Computed values

Task: estimate the DFT (r2SCAN) result for interstitial H in LaMg11Cd (C2/m).
Answer: single-atom hydrogen binding energy in the host 0.18 eV, relaxation volume of one H interstitial 1.3 Å3 and H-induced change in net cell magnetic moment (one atom added) 0.00 Bohr magnetons